Calculated properties

crystal; symmetry; case; theory; remark; result
Co4PtCu; Pmm2; -; HSE12; doubtful: the cell isn't fully relaxed; volume 13 Å³ per atom
Mg-Cu-Ga compound Mg2Cu3Ga4; #69; -; r2SCAN meta-GGA; -; "quadrupole coupling size (Ga) 28.2 MHz; highest NQR line (Ga) 15.3 MHz"
Zr2TiPd4Sb4; I-42m; at 600 K; r2SCAN meta-GGA; -; "lattice thermal conductivity (a) 4.1 W/(m K); lattice thermal conductivity (b) 4.1 W/(m K); lattice thermal conductivity (c) 3.8 W/(m K)"
yttrium iridium indium boride (Y2Ir5InB2); #127; -; r2SCAN meta-GGA; -; "colour CIELAB (L*) 77; colour CIELAB (a*) -2; colour CIELAB (b*) 3; colour CIELAB (C*) 3"
Sb2 Se2 Te1; #160; [11-20]–[1-100] shear strain: +0.75%; rev-vdW-DF2; -; theoretical band gap 0.3 eV
rhodium silicide (Rh2Si); #62; -; r2SCAN meta-GGA; -; "colour CIELAB (L*) 80; colour CIELAB (a*) 0.00; colour CIELAB (b*) 5; colour CIELAB (C*) 5"
Hf3N4; C2/m; -2.25% biaxial strain in the (001) plane; vdW-DF2; -; "energy relative to the unstrained cell 17.00 meV/atom; mean in-plane stress, positive in tension -8.878 GPa"
YRu4Si2; P42/mnm; -; r2SCAN meta-GGA; -; "shear modulus 69 GPa; Young's modulus 187 GPa"
nickel silicide (Ni2Si); #189; (10-10) face, thickness t = 11.1 Å; r2SCAN meta-GGA; -; density of states within about 0.2 eV of the Fermi level 0.521 states/eV per atom
As1 Ba1 P1 Rh2; #63; -; r2SCAN meta-GGA; -; "elastic constant (C44) 33.6 GPa; elastic constant (C55) 50.8 GPa; elastic constant (C66) 27.9 GPa"
potassium cadmium iridium chloride (KCdIrCl6); #149; -; HSE06 hybrid DFT; -; theoretical band gap 3.8 eV
lutetium scandium oxide (LuScO3); #194; -; r2SCAN meta-GGA; -; static dielectric constant 22